Computed values

Q: What does r2SCAN give for KSn4P3O12 [R3c, #161]?
A: The average second-order on-site IFC of K atoms is 49 N/m, the average second-order on-site IFC of Sn atoms is 191 N/m, the average second-order on-site IFC of P atoms is 981 N/m and the average second-order on-site IFC of O atoms is 324 N/m.

Q: What does r2SCAN give for Cu2As [P4/nmm]?
A: The average second-order on-site IFC of Cu atoms is 72 N/m and the average second-order on-site IFC of As atoms is 104 N/m.

Q: What does r2SCAN give for HoKP4O12 [C2/c, #15]?
A: The average second-order on-site IFC of K atoms is 32 N/m, the average second-order on-site IFC of Ho atoms is 223 N/m, the average second-order on-site IFC of P atoms is 1039 N/m and the average second-order on-site IFC of O atoms is 392 N/m.

Task: estimate the r²SCAN+rVV10 result for Sr2N [R-3m, #166].
Answer: average second-order on-site IFC of Sr atoms 88 N/m and average second-order on-site IFC of N atoms 84 N/m